{"formula": "Mn5Si3-type Zr5Si3", "sg": "P63/mcm", "xc": "DFT-r2SCAN", "r2SCAN resistivity of a square wire of width 8 nm at room temperature, including any spin-orbit correction [μΩ·cm]": 34.0, "Drude relaxation time at room temperature (r2SCAN, with any spin-orbit correction) [fs]": 16.2, "electrical resistivity due to phonon scattering at 77 K in the Ziman approximation, using r2SCAN with any correction for spin-orbit interaction [μΩ·cm]": 5.12, "unscreened plasma frequency (r2SCAN, spin-orbit corrected where applicable) [eV]": 2.80, "temperature coefficient of the phonon-limited resistivity at room temperature (r2SCAN, with any spin-orbit correction) [% per K]": 0.374, "resistivity anisotropy ρ_max/ρ_min (r2SCAN, with any spin-orbit correction)": 2.03}
{"formula": "Zr3O2", "sg": "R-3c", "xc": "DFT-r2SCAN", "r2SCAN resistivity of a square wire of width 8 nm at room temperature, including any spin-orbit correction [μΩ·cm]": 104.6, "electron mean free time in the Drude model at room temperature [fs]": 27.6, "electrical resistivity due to phonon scattering at 77 K in the Ziman approximation, using r2SCAN with any correction for spin-orbit interaction [μΩ·cm]": 8.61, "intraband plasma energy at the r2SCAN level [eV]": 1.61, "temperature coefficient of the phonon-limited resistivity at room temperature (r2SCAN, with any spin-orbit correction) [% per K]": 0.390, "resistivity anisotropy ρ_max/ρ_min (r2SCAN, with any spin-orbit correction)": 1.38}
{"formula": "La4GeSe3", "sg": "I4/mmm", "xc": "DFT-r2SCAN", "r2SCAN resistivity of a square wire of width 8 nm at room temperature, including any spin-orbit correction [μΩ·cm]": 44.0, "Drude relaxation time at room temperature (r2SCAN, with any spin-orbit correction) [fs]": 13.6, "electrical resistivity due to phonon scattering at 77 K in the Ziman approximation, using r2SCAN with any correction for spin-orbit interaction [μΩ·cm]": 4.50, "unscreened plasma frequency (r2SCAN, spin-orbit corrected where applicable) [eV]": 3.76, "temperature coefficient of the phonon-limited resistivity at room temperature (r2SCAN, with any spin-orbit correction) [% per K]": 0.352, "maximum-to-minimum directional resistivity ratio": 1.22}
{"formula": "Y4GeS3", "sg": "R-3m", "xc": "DFT-r2SCAN", "r2SCAN resistivity of a square wire of width 8 nm at room temperature, including any spin-orbit correction [μΩ·cm]": 62.9, "Drude relaxation time at room temperature (r2SCAN, with any spin-orbit correction) [fs]": 9.4, "electrical resistivity due to phonon scattering at 77 K in the Ziman approximation, using r2SCAN with any correction for spin-orbit interaction [μΩ·cm]": 6.80, "unscreened plasma frequency (r2SCAN, spin-orbit corrected where applicable) [eV]": 3.56, "temperature coefficient of the phonon-limited resistivity at room temperature (r2SCAN, with any spin-orbit correction) [% per K]": 0.361, "maximum-to-minimum directional resistivity ratio": 1.36}
{"formula": "γ-MoC", "sg": "P-6m2", "xc": "DFT-r2SCAN", "r2SCAN resistivity of a square wire of width 8 nm at room temperature, including any spin-orbit correction [μΩ·cm]": 22.3, "Drude relaxation time at room temperature (r2SCAN, with any spin-orbit correction) [fs]": 33.4, "electrical resistivity due to phonon scattering at 77 K in the Ziman approximation, using r2SCAN with any correction for spin-orbit interaction [μΩ·cm]": 0.33, "unscreened plasma frequency (r2SCAN, spin-orbit corrected where applicable) [eV]": 4.17, "temperature coefficient of the phonon-limited resistivity at room temperature (r2SCAN, with any spin-orbit correction) [% per K]": 0.543, "maximum-to-minimum directional resistivity ratio": 1.30}